First-principles data

Crystal & Space group & Theory & Remark & Result \\
\hline
KCoZrS$_{3}$ & P2$_{1}$/m, monoclinic & DFT-r2SCAN & With all its spins parallel, the crystal lies 32 meV per spin above this order in r2SCAN, which is far less than in the model. So its spins don't follow the model, and none of these values can be relied on & Curie Weiss temperature -337 K \\
Ba2AcSbO6 & R-3 & DFT-r2SCAN & - & field gradient Vzz (Sb) 0.087 ×10²¹ V/m²; field gradient's asymmetry (Sb) 0.00; quadrupole coupling size (Sb) 1.15 MHz; highest NQR line (Sb) 0.344 MHz; field gradient Vzz (O) 6.21 ×10²¹ V/m²; field gradient's asymmetry (O) 0.25 \\